Ni5Zn2As (#139), (100) slab, film 3.6 angstroms in thickness; PBEsol+DMFT; electronic heat capacity coefficient γ: 44.064 mJ/(mol K²)
Rh2Ir (Immm); DFT (r2SCAN); energy above hull: 0.0 meV/atom; cohesive energy: 6.03 eV/atom; states at Fermi level: 1.04 per eV per atom; unenhanced Sommerfeld coefficient: 7.38 mJ/(mol K²); density: 15.9 g/cm³; formation energy with spin-orbit coupling: -0.038 eV/atom